At the r2SCAN shifted to the HSE06 gap level, TiAlLa3S7 in #173 shows a calculated absorption onset relative to the band gap of 0.05 eV, a direct absorption onset at α = 10 μm⁻¹ of 1.30 eV, an optical absorption coefficient for vertical transitions at a wavelength of 589 nm of 0.36 per μm and an ideal solar cell efficiency η (thickness L = 0.5 μm, direct absorption) of 25.9 %.
According to r2SCAN+rVV10 shifted to the HSE06 gap, PaTb3K3S8 in #166 (remark: 4f levels left out) has a calculated absorption onset relative to the band gap of 0.20 eV, a direct absorption onset at α = 10 μm⁻¹ of 4.62 eV, an optical absorption coefficient for vertical transitions at a wavelength of 589 nm of 3.9 per μm and an ideal solar cell efficiency η (thickness L = 0.5 μm, direct absorption) of 16.9 %.
According to r2SCAN shifted to the HSE06 gap, RhGaMgO4 in #74 has a calculated absorption onset relative to the band gap of 0.87 eV, a direct absorption onset at α = 10 μm⁻¹ of 3.73 eV, an optical absorption coefficient for vertical transitions at a wavelength of 589 nm of 0.00 per μm and an ideal solar cell efficiency η (thickness L = 0.5 μm, direct absorption) of 1.4 %.
At the r2SCAN shifted to the HSE06 gap level, Ru2PdRbO8 in #12 shows a calculated absorption onset relative to the band gap of 0.05 eV, a direct absorption onset at α = 10 μm⁻¹ of 1.19 eV, an optical absorption coefficient for vertical transitions at a wavelength of 589 nm of 50 per μm and an ideal solar cell efficiency η (thickness L = 0.5 μm, direct absorption) of 31.4 %.